Simulation summary

Formula & Symmetry & System & Method & Result \\
\hline
Cs$_3$La$_2$Se$_6$Y & C2/m & - & r²SCAN+rVV10 shifted to the HSE06 gap & refractive index at 589 nm normal to the ab plane 2.31; refractive index along the b axis at 589 nm 2.42; refractive index along the a axis at 589 nm 2.42 \\
BiSbTe$_2$U$_2$ & P2$_1$/m & 2 + 2 superlattice & PBEsol+SOC & electronic DOS in a window of about ±0.4 eV centered on the Fermi energy 1.917 states/eV per atom; max. atomic spin moment m$_s$ 2.010 μB; magnitude of the largest atomic orbital magnetic moment 2.806 μB \\
Cu$_4$LaPd & F$\bar{4}$3m & - & DFT-r2SCAN & per-atom electron population of the occupied La(5d) states 2.7; normalized first moment of the occupied La 5d projected density of states about E$_F$ -2.83 eV; per-atom electron population of the occupied La(4f) states 0.2; normalized first moment of the occupied La 4f projected density of states about E$_F$ -2.58 eV; per-atom electron population of the occupied Pd(4d) states 9.4; normalized first moment of the occupied Pd 4d projected density of states about E$_F$ -2.67 eV \\
La10Cu7O22 & Cmmm & - & r²SCAN+U+rVV10 & volumetric mass density 6.75 g cm⁻³; decomposition energy (negative if stable) 31 meV/atom \\